Simulation summary

DFT (PBEsol) gives tetragonal WRu2Ga in P4/mmm a unit cell volume of 55.62 Å³ and a number of atoms in the cell of 4.
PET-OMat-S (machine-learned potential) predicts that tetragonal CrRu5Si4 in P4/mmm (remark: not the ground state) has a unit cell volume of 127.2 Å³ and a number of formula units Z of 1.
SevenNet-0 (machine-learned potential) predicts that Hf7Ta in Im-3m has a conventional cell volume of 343.8 Å³ and a number of atoms in the cell of 16.
DFT (PBEsol) predicts that monoclinic RbGaP in C2/m has a volume of the conventional unit cell (Z = 4) of 297.7 Å³ and a volume per atom of 24.81 Å³.
r2SCAN meta-GGA gives Ba4SrLa3Zn3TaO15 in P63mc a volume of the conventional unit cell of 845.6 Å³ and a number of formula units Z of 2.
DFT (PBEsol) gives NbVW in P3m1 a unit cell volume of 46.06 Å³, a number of formula units Z of 1 and a volume per atom of 15.36 Å³.
r2SCAN meta-GGA predicts that rhombohedral Ti4Co7Sn6 in R-3m has a unit cell volume (hexagonal axes) of 1631 Å³ and a number of atoms in the cell of 102.
DFT (PBE) predicts that orthorhombic AgAs2 in Pnnm has a unit cell volume (Z = 2) of 138.2 Å³.
r2SCAN meta-GGA predicts that trigonal Hf3Nb6C8 in P-31m has a volume of the unit cell (17 atoms) of 209.3 Å³ and a volume per atom of 12.31 Å³.
MACE-MPA-0 (machine-learned potential) gives Hf2PdAl3 in R-3m a unit cell volume (hexagonal axes, 18 atoms) of 309.7 Å³.
DFT (PBEsol) gives trigonal Hf3AuZn2 in P-3m1 a unit cell volume of 108.3 Å³ and a number of atoms in the cell of 6.
revPBE predicts that tetragonal CsAg5Te3 in P42/mnm has a unit cell volume of 1090 Å³ and a number of formula units Z of 4.